Calculated properties

At the AM05 level, B1 In3 N1 Sb3 (space group R3m) shows a volume of the unit cell (hexagonal axes) of 609.9 Å³ and a number of atoms in the cell of 24.

At the LDA level, the hafnium titanium germanide HfTiGe4 (space group Amm2) shows a unit cell volume of 193.9 Å³ and a number of formula units Z of 2.

At the PBE level, La2CdSi (space group Amm2) shows a volume of the unit cell of 230.3 Å³ and a number of formula units Z of 2.

At the r²SCAN+SOC level, the platinum silicide Pt5Si3 (space group Pbam) shows a unit-cell volume of 241.7 Å³, a number of formula units Z of 2 and a volume per atom of 15.11 Å³.

According to PET-OMAD-S (machine-learned potential), SnGeC14 (space group P-4m2) has a unit cell volume of 120.1 Å³ and a number of formula units Z of 1.

At the r2SCAN level, the iron gallium germanide Fe6GaGe (space group P4/mmm) shows a conventional cell volume (Z = 1) of 96.88 Å³.

According to r2SCAN, the Ta-Ir-Ga compound Ta5IrGa2 (space group I4/mcm) has a unit cell volume (32 atoms) of 540.2 Å³.

According to PBEsol, the tantalum phosphide TaP (space group I41md) has a volume of the unit cell of 123.5 Å³, a number of atoms in the cell of 8 and a volume per atom of 15.43 Å³.